DFT results

- (0 0 1) La₃GeTe₂ surface [I4/mmm, #139]: DFT (r2SCAN) work function 3.10 eV
- Sc₂NiZnSi₂ [Pmm2, #25]: DFT (r2SCAN) formation energy -0.71 eV per atom
- CaAgPb₂ [P4/nmm, #129]: DFT-PBEsol density 9.089 g/cm³, mean distance to the nearest neighbour 3.103 Å, lattice constant a 4.675 Å, lattice constant c 9.404 Å, mean distance from the Pb site to its first shell of neighbours 3.356 Å
- V₅Ir [Cmmm, #65]: optB86b-vdW formation energy -0.31 eV per atom
- TiTa₃Nb₆ [P2₁/m, #11]: DFT (r2SCAN) volume 17.9 Å³ per atom
- a-Nb₀.₉Si₀.₁O₂.₄₅/4H-SiC stack: r²SCAN with hybrid band edges (remark: a learned potential made the glass; this method failed a lab check: barrier for electrons) electron barrier -0.428 eV
- Al₅N₂PAs₂ [Cm, #8]: DFT-PBEsol (remark: without LO-TO splitting) highest zone-center phonon 632 cm⁻¹
- Sr₂O(CN₂) [R3̄m, #166], Sr vacancy (V_Sr), optimal growth conditions for forming the defect: r²SCAN with HSE06 band edges formation energy with Fermi level in mid gap 2.90 eV